Simulation summary

When a Re(0001) coating on anti-CdI2-type Nb$_2$C(01$\bar{1}$2) is calculated with r2SCAN+rVV10, the work of separation is 4.06 J m-2, the effective work of adhesion min(W$_{sep}$, 2γ_metal) is 4.06 J m-2, the contact angle (CA) is 75 degrees and the film–substrate separation is 2.01 angstrom. When Au$_{12}$Zn$_3$Cu in Im$\bar{3}$m is calculated with SG4, the density of states within about 0.4 eV of the Fermi energy is 0.332 states/eV per atom and the formation energy referenced to the Pm$\bar{3}$m phases of Au$_3$Cu and Au$_3$Zn is 0.046 meV/atom. When Ca$_3$Bi$_4$ in Cmcm is calculated with r2SCAN+rVV10, the mean Bader atomic volume of calcium is 15.9 Å3 and the mean Bader atomic volume of bismuth is 43.9 Å3. When LiI in P6$_3$mc is calculated with r2SCAN+rVV10, the phonon contribution to the Helmholtz free energy (T = 50 K) is 29 meV/atom, the phonon contribution to the Helmholtz free energy (T = 100 K) is 22 meV/atom, the phonon contribution to the Helmholtz free energy (T = 200 K) is -5 meV/atom, the phonon contribution to the Helmholtz free energy (T = 298 K) is -41 meV/atom, the phonon contribution to the Helmholtz free energy (T = 600 K) is -196 meV/atom and the phonon contribution to the Helmholtz free energy (T = 1000 K) is -461 meV/atom.